Calculated properties

We ran r²SCAN on Zr$_3$La deposited on a-HfO$_2$ (remark: a learned potential made the glass) and found that its work function of the separated electrode is 2.794 eV and its unrelaxed W$_{sep}$ is 3.034 J/m².

We ran rev-vdW-DF2 on monoclinic RhNiAl$_2$ in Cm, monoclinic and found that its density of states N(E) averaged over approximately E$_F$ ± 0.2 eV is 0.397 states/eV per atom and its ⟨v$_F$⟩ is 4.786 10⁵ m/s.